Ca4Ti4GeSi3O20 (space group P1) / DFT (r2SCAN) (remark: signs depend on the cell's orientation) / second-harmonic generation coefficient d14: 0.27 pm/V / second-harmonic generation coefficient d31: 0.22 pm/V / second-harmonic generation coefficient d13: -0.13 pm/V / second-harmonic generation coefficient d33: 0.12 pm/V
CuZn2AlS4 (space group #121) / DFT (r2SCAN) (remark: signs depend on the cell's orientation) / second-harmonic generation coefficient d14: -2.48 pm/V
Hf3ZrO8 (space group #1) / DFT (r2SCAN) (remark: signs depend on the cell's orientation) / second-harmonic generation coefficient d33: 0.15 pm/V / second-harmonic generation coefficient d12: 0.10 pm/V / second-harmonic generation coefficient d32: 0.06 pm/V / second-harmonic generation coefficient d13: 0.06 pm/V
PbZrO3 (space group #38) / DFT (r2SCAN) (remark: signs depend on the cell's orientation) / second-harmonic generation coefficient d33: -5.71 pm/V / second-harmonic generation coefficient d31: -3.88 pm/V / second-harmonic generation coefficient d32: 0.89 pm/V
Ca2ZnAsP (space group #36) / DFT (r2SCAN) (remark: signs depend on the cell's orientation) / second-harmonic generation coefficient d33: -17.9 pm/V / second-harmonic generation coefficient d31: 5.35 pm/V / second-harmonic generation coefficient d32: -4.29 pm/V
BaAg2SiTe3S (space group #8) / DFT (r2SCAN) (remark: signs depend on the cell's orientation) / second-harmonic generation coefficient d13: -33.9 pm/V / second-harmonic generation coefficient d31: -14.2 pm/V / second-harmonic generation coefficient d12: 10.3 pm/V / second-harmonic generation coefficient d11: -7.67 pm/V / second-harmonic generation coefficient d33: -6.95 pm/V / second-harmonic generation coefficient d32: -4.25 pm/V
Pb5Zr3Ti2O15 (space group R3m) / DFT (r2SCAN) (remark: signs depend on the cell's orientation) / second-harmonic generation coefficient d33: -12.5 pm/V / second-harmonic generation coefficient d22: 6.58 pm/V / second-harmonic generation coefficient d31: -2.87 pm/V
MgAl2Te3Se (space group P1) / DFT (r2SCAN) (remark: signs depend on the cell's orientation) / second-harmonic generation coefficient d11: -2.15 pm/V / second-harmonic generation coefficient d16: 1.39 pm/V / second-harmonic generation coefficient d12: -1.13 pm/V / second-harmonic generation coefficient d33: -0.85 pm/V
chalcopyrite AgGaSe2 (space group I-42d) / DFT (r2SCAN) (remark: signs depend on the cell's orientation) / second-harmonic generation coefficient d14: 43.8 pm/V
In4SnS8 (space group R3m) / DFT (r2SCAN) (remark: signs depend on the cell's orientation) / second-harmonic generation coefficient d33: -43.2 pm/V / second-harmonic generation coefficient d22: -18.2 pm/V / second-harmonic generation coefficient d31: 14.2 pm/V